When Ni is calculated with r2SCAN meta-GGA, the net spin moment is 0.74 μ_B/atom. Measurements on it find a saturation moment per atom of 0.606 μB (extrapolated to 0 K).
When Sr<sub>2</sub>CoScAsO<sub>3</sub> [P4/nmm, no. 129] is calculated with r2SCAN meta-GGA, the net spin moment is 0.07 μ_B/atom.
When TiTc<sub>2</sub>Bi [Fm-3m, no. 225] is calculated with r2SCAN meta-GGA, the net spin moment is 0.00 μ_B/atom.
When ThScFe2C2 [P-4m2] is calculated with r2SCAN meta-GGA, the net spin moment is 0.00 μ_B/atom.
When K4Pa3PuTe8 [R-3m] is calculated with r²SCAN+rVV10, the net spin moment is 0.69 μ_B/atom.
When Hf<sub>9</sub>HgPb<sub>2</sub> [P4/mmm, no. 123] is calculated with r2SCAN meta-GGA, the net spin moment is 0.00 μ_B/atom.
We ran r²SCAN+rVV10 on CuGaBr4 [P-42c] and found that its net spin moment is 0.00 μ_B/atom.
When La3FeAl2O9 [Cmmm] is calculated with DFT (PBEsol), the net spin moment is 0.08 μ_B/atom.